Simulation summary

* Mg2Al4Se7S (R3m): r2SCAN mass that the first step gives off as Se 32.0 %